Calculated properties

With rVV10, we obtain for α-CF4 [C2/c] (at 3 GPa) an electron effective mass of 0.65 electron masses.

With r2SCAN + SOC, we obtain for holes in SrZr(PO4)2 [P-1] (remark: The holes are so heavy that they may hop rather than move in bands, which the calculation assumes) a Seebeck coefficient at 300 K (doping 1e+18 per cm³) of 685 μV/K, a Seebeck coefficient at 300 K (doping 1e+19 per cm³) of 487 μV/K, a Seebeck coefficient at 300 K (doping 1e+20 per cm³) of 292 μV/K and a Seebeck coefficient at 300 K (doping 1e+21 per cm³) of 125 μV/K.

Calculations on KNbH2Cl8 [P-1] with r2SCAN+rVV10 yield an energy above hull of 8 meV/atom, a cohesive energy of 3.31 eV/atom and a density of 2.41 g/cm³.

Calculations on AuHI [Fmmm] with r2SCAN+rVV10 yield an electron density of states mass of 0.57 m_e, an effective density of conduction states at 300 K of 1.1e+19 per cm³, a distance to the next conduction band of 0.10 eV, a hole mass of 0.55 m_e, a hole density of states mass of 1.5 m_e and an effective density of valence states at 300 K of 4.5e+19 per cm³.

With r²SCAN, we obtain for full-Heusler Fe2TiSb an electrons per atom (filled shells, Sb 5p) of 3.7 and a band centre from the Fermi level (filled shells, Sb 5p) of -5.16 eV.

With r²SCAN, we obtain for Hf2Ni2Bi [P4/mbm] a unscreened plasma energy of free electrons of 3.42 eV, a least unscreened plasma energy over polarisations of 2.68 eV, a lowest plasmon of 16.15 eV, a sunlight absorbed by an opaque piece of 42 %, a daylight through a 10 nm film of 21 % and a width of hyperbolic range of 0.00 eV.

Calculations on Li5PuO5 [C2/m] with r2SCAN+U yield a sizes of spin moments (with spin-orbit coupling, Pu) of 2.52 μB.

With r²SCAN, we obtain for CaGe [Cmcm] an elastic constant (C44) of 35.8 GPa, an elastic constant (C55) of 49.0 GPa and an elastic constant (C66) of 30.5 GPa.

With HSE06, we obtain for C4H6NO5Rh [P2_1/c] a calculated band gap of 2.40 eV.

Calculations on orthorhombic BaSi2 [Pnma] (+0.75% biaxial strain in the (010) plane) with r²SCAN yield a hole mass (harmonic mean over directions) of 0.540 m_e, an energy relative to the unstrained cell of 0.560 meV/atom and a mean in-plane stress, positive in tension of 0.453 GPa.

Calculations on ZnBeGe2N4 [I-4] with r²SCAN yield an energy above hull of 38 meV/atom, a cohesive energy of 4.54 eV/atom and a density of 5.59 g/cm³.

Calculations on a random alloy of CuAl(Te0.25S0.75)2 [I-42d] with HSE06 yield a calculated band gap of 2.34 eV.

With r²SCAN, we obtain for Nb2Fe5GeB2 [P4/mbm] a shear modulus of 130 GPa, a Young's modulus of 320 GPa, a Poisson ratio of 0.23, a density of 8.40 g/cm³, a hydrostatic bulk modulus of 194 GPa and a universal anisotropy index of 0.17.

Calculations on Hf2CoSb [P21/m] with r²SCAN yield a bulk modulus of 124 GPa.

With r2SCAN with HSE06 band edges, we obtain for Cl replacing O (ClO) in wolframite-type InTaO4 (site 4g at 0.24 0.12 0.6, in the growth that favours it most) a formation energy with Fermi level in mid gap of 1.28 eV.

With PBEsol, we obtain for AgAl [P4/mmm] a resistivity times mean free path, ρλ (in the basal plane) of 8.049 10⁻¹⁶ Ω m² and a resistivity times mean free path, ρλ (along c) of 8.110 10⁻¹⁶ Ω m².